Computed values

Crystal	Space group	Case	Method	B_0 [GPa]	observed
Ti6Co2Ni	Fmmm	-	r²SCAN	142	-
triclinic C13H9CdN5S5	P-1	-	r2SCAN+rVV10	11	-
tetragonal Ti2NbGe2	P4/mbm	-	PBEsol	160	-
cubic Li2CdSn	F-43m	lattice parameters set to Li2MgSn values	PBEsol	41	-
rhombohedral Ba2Ta15O32	R-3	-	r²SCAN	146	-
Ca2LaIn9	P4/mmm	-	r²SCAN	47	-
Sr2CdSb2	Cmc21	-	MACE-MPA-0 (machine-learned potential)	27	-
orthorhombic TaNbNi	Fmmm	-	r²SCAN	218	-
La2Bi	I4/mmm	-	r²SCAN	49	-
monoclinic LiBaBS3	P2_1/c	-	r²SCAN	38	-
monoclinic CaMg(TeO3)2	C2/c	-	r²SCAN	39	-
Cs2LiPO4	F-43m	-	r²SCAN	51	-
monoclinic Zr3Ti2O5	C2/m	-	MACE-MPA-0 (machine-learned potential)	153	-
Ru	R-3m	-	r²SCAN	336	Ru (P63/mmc): bulk modulus 320 GPa
ternary skutterudite Ge3Ir2S3	-	-	r²SCAN	134	-
hexagonal Th8PaNi18Ir27	P6/mmm	-	r²SCAN	242	-
rhombohedral Sr3Ni2O6	R-3c	-	r2SCAN+U	128	-
hexagonal SrCd5	P6/mmm	-	HSE06	36	-
Pb5Zr4TiO15	Cm	-	r²SCAN	125	-
tetragonal Ta3Mo5	I4/mmm	-	PBEsol	256	-
trigonal HgBi2	P-3m1	-	r2SCAN+rVV10	27	-
tetragonal HgCdSn2Sb4	I-4	-	r2SCAN+rVV10	45	-
orthorhombic Hg3CdS4	Pmn2_1	-	r2SCAN+rVV10	62	-
tetragonal Fe7Pt	I4/mmm	-	SevenNet-0 (machine-learned potential)	205	-
Bi4CuRh4SnIr3Te3Se8	R3	-	r2SCAN+rVV10	116	-
orthorhombic La3Co4Si4	Immm	-	r²SCAN	93	-
vaterite-type erbium borate	C2/c	-	r²SCAN	188	-
orthorhombic ZnAlSbTe	Pmm2	-	r2SCAN+rVV10	53	-
orthorhombic W2Ru3Cu3	Amm2	-	PBEsol	278	-
CsCl-type LiAg	Pm-3m	-	r²SCAN	47	-
hexagonal cesium magnesium triiodide (CsMgI3)	P6_3/mmc	-	r2SCAN+rVV10	15	-
orthorhombic thallium(I) formate (TlHCO2)	Pnna	-	r²SCAN	13	-